{"compound": "Th2PtAs2", "space_group": "P63/mmc", "method": "r2SCAN, for the best-conducting or the mean polarisation", "remark": "above a zero of ε1 at 0.23 eV that is too damped to count", "first plasmon energy E_p (best-conducting or mean polarisation) [eV]": 15.33}